Calculated properties

- hexagonal I3 P1 (#173): HSE06 computed min. direct gap 2.94 eV
- monoclinic Ir8 Ni3 (#12): r2SCAN log-log slope of magnetic moment versus volume 5.14, bulk modulus −V(∂P/∂V) 324 GPa
- a-SnO₂, Ti incorporated on the Sn site (Ti_{Sn}), mean value for the sites sampled: HSE06 (remark: this method failed its lab check; a learned potential made the glass) (1+/0) donor level above the valence band 0.93 eV, (1+/0) donor level below the conduction band 1.37 eV
- C16H20N2OS (P-1): r2SCAN+rVV10 nearest-neighbour bond length d(H–N) 1.05 Å, nearest-neighbour bond length d(C–H) 1.08 Å, nearest-neighbour bond length d(C–O) 1.25 Å, nearest-neighbour bond length d(C–N) 1.31 Å, closest C–C contact distance 1.37 Å, nearest-neighbour bond length d(C–S) 1.74 Å
- monoclinic As1 Au1 O4 (#15), Au vacancy (V_{Au}), host decomposition products as atomic reservoirs: r2SCAN with HSE06 band edges formation energy with the Fermi level at midgap 4.84 eV
- orthorhombic Ga2 In1 Sr8 (#44): r2SCAN volume 39 A^3/atom
- orthorhombic O8 Sn3 Ti1 (#71): r2SCAN temperature derivative of the energy gap at 300 K -0.37 meV/K, zero-point renormalisation (ZPR) of Eg -441 meV, Eg(300 K) − Eg(static lattice) -484 meV, thermal shift of the energy gap on going from 0 to 300 K -43 meV, orientationally averaged clamped-ion permittivity 4.70
- monoclinic Cl6 Cr1 Cs1 Y1 (#5): r2SCAN+U+rVV10 EFG Vzz (Cr) -6.77 ×10²¹ V/m², EFG asymmetry parameter η at the Cr site 0.00, size of the Cr NMR quadrupolar coupling CQ 24.6 MHz, highest nuclear quadrupole resonance frequency of chromium 12.3 MHz
- monoclinic B1 H6 K1 N2 (#4): r2SCAN with spin–orbit coupling r2SCAN+SOC band gap 5.06 eV
- cubic V (#223): r2SCAN Drude plasma frequency 2.16 eV, rms electron group velocity at EF 2.07 ×10⁵ m/s, bulk resistivity × electron mean free path 23.7 ×10⁻¹⁶ Ω m² [expt.: V (Im-3m): plasma energy 5.29 eV (from infrared Drude fit, optical)]
- wurtzite GaN (#186), Be–Li defect pair (Be_{Ga}–Li_{Ga}): HSE06 complex binding energy for Be_{Ga}¹⁻ + Li_{Ga}¹⁻ -> (Be_{Ga}–Li_{Ga})²⁻ (positive if bound) -0.03 eV, complex binding energy for Be_{Ga}¹⁻ + Li_{Ga}²⁻ -> (Be_{Ga}–Li_{Ga})³⁻ (positive if bound) -0.91 eV
- monoclinic Cu1 H4 O12 S2 Tb2 (#14), 300 K: r2SCAN cubic anharmonic force as a percentage of the harmonic force at classical thermal displacements 15
- Ca2NiPtZn (Imm2): r2SCAN unscreened Drude plasma frequency ħω_p 4.83 eV, smallest principal value of unscreened ħω_p 4.06 eV, position of the lowest plasmon resonance 7.55 eV, −ε′/ε″ (633 nm) 0.40, percentage of solar radiation absorbed by an opaque slab 42 %, visible light transmittance of a 10 nm film 37 %
- monoclinic CuAl(11-2) on an orthorhombic P₂O₅(100) substrate: r2SCAN+rVV10 shortest distance across the interface 2.08 Å, interfacial dipole shift 0.552 eV
- monoclinic B2 F8 V1 (#12): r2SCAN+D3(BJ) enthalpy of formation -3.0 eV per atom
- tetragonal In4 N1 P2 Sb1 (#115): SevenNet-l3i5 (machine-learned potential) enthalpy of formation 0.0 eV per atom